Calculated properties

HfSe₄Ti [#8]; PBEsol+DMFT; largest long-lived d-shell local moment in the paramagnetic state: 0.053 μ_B; max. d-shell μ_inst: 1.455 μ_B